1. strontium triarsenide (SrAs3) [C2/m], (111) face: r2SCAN surface energy per unit area 0.55 J m⁻²
2. Na5AgO4 (10-1) surface [C2/m]: r2SCAN surface energy per unit area 0.57 J m⁻²
3. Ta2Mo2C3 [C2/m], (001) surface, 10.4 Å film: PBEsol surface energy per unit area 2.54 J m⁻²
4. Ti3ZnO (130) surface [Cmcm]: r2SCAN surface energy per unit area 1.83 J m⁻²
5. TaNbMo (111) surface [Fmm2]: r2SCAN surface energy per unit area 2.92 J m⁻²
6. Sn3WO6 (10-11) surface [P63]: r2SCAN+rVV10 (remark: perhaps lowered by a distortion) surface energy per unit area 0.39 J m⁻²
7. AgGa3 (10-11) surface [R-3m]: r2SCAN surface energy per unit area 0.53 J m⁻²
8. Nb5TcNi2B6 [Cm], (001) surface, no spin: r2SCAN surface energy per unit area 3.19 J m⁻²
9. Mo2Tc (114) surface [I4/mmm]: r2SCAN+rVV10 surface energy per unit area 3.43 J m⁻²
10. NiSc6N4 (114) surface [I4/mmm], non-spin-polarized: r2SCAN surface energy per unit area 1.53 J m⁻²
11. Er2Pt9Ga3 (111) surface [C2/c]: r2SCAN surface energy per unit area 1.65 J m⁻²
12. ScFeCo (211) surface [Imma]: r2SCAN surface energy per unit area 2.17 J m⁻²